Computed values

* cadmoselite (CdSe): AMSET without the carriers' screening of phonons (r2SCAN's bands fitted to HSE06's, with spin-orbit coupling) electron mobility at room temperature (AMSET) 418 cm² V⁻¹ s⁻¹, maximum n-type power factor at room temperature (AMSET) 2.5 μW/(cm K²), Seebeck coefficient calculated with AMSET at room temperature and an electron concentration of 10¹⁹ cm⁻³ -80 μV K⁻¹, maximum figure of merit zT under electron doping at room temperature using an assumed lattice thermal conductivity 0.07, electron mobility μe at room temperature along the second-highest-mobility axis (AMSET) 409 cm² V⁻¹ s⁻¹, Fröhlich scattering rate for electrons in the pristine material at room temperature 34.1 per ps [experimental value: electron mobility = 650 cm²/(V s) (298 K)]
* marcasite FeTe2, temperature: 300, carriers: electrons, doping: 19: AMSET, without screening, in r2SCAN with spin-orbit coupling electron mobility at room temperature (AMSET) 54 cm² V⁻¹ s⁻¹, Seebeck coefficient calculated with AMSET at room temperature and an electron concentration of 10¹⁹ cm⁻³ -374 μV K⁻¹, maximum n-type power factor at room temperature (AMSET) 28.3 μW/(cm K²) [experimental value: electron mobility = 1 cm²/(V s) (orthorhombic)]